First-principles data

Crystal; Symmetry; Case; Theory; Work function [eV]
Mn2GeTe4 olivine; -; (101) face; r2SCAN; 5.04
B2 ScRh; -; (221) face; r2SCAN; 3.41
WPd2; Immm; (100) surface, 4.1 Å film; HSE06; 4.84
rock salt ScP; No. 225; (110) face, ScP termination above ScP; r2SCAN; 4.25
Ti6ON2; No. 58; (013) face; r²SCAN+rVV10; 3.19
MoGa4; No. 229; (100) face, Mo termination above 4 Ga; r2SCAN; 2.40
Hf4TiC2N3; No. 71; (001) face, 7.9 Å slab; TM; 3.61
BaLa3; R-3m; (10-10) surface, 10.8 Å film; HSE06; 2.58
V3P; No. 82; (110) face, 13.1 Å slab; PBEsol; 3.82
TaCoSi; No. 62; (112) face, without spin polarization; r2SCAN; 4.63
V2AlC; No. 160; (0001) face, V termination above C; r2SCAN; 4.82
Pt2ZnAl2; No. 164; (0001) face, Al termination above Pt; r2SCAN; 4.58